DFT results

Calculations on a Ti3Fe5P4(10-1) slab (space group Pm) with DFT (r2SCAN) yield an E_surf of 2.12 J/m2. With DFT (r2SCAN), we obtain for a Ti2WPd(331) slab (space group Fm-3m) an E_surf of 2.58 J/m2. With hybrid DFT (HSE06), we obtain for a LaScPd2(110) slab (space group P4/mmm) (film thickness 7.2 Å) (remark: doubtful: it includes the strain energy of another functional's geometry) an E_surf of 0.87 J/m2. With DFT (r2SCAN), we obtain for a La2GaN3(100) slab (space group C2/c) an E_surf of 1.22 J/m2.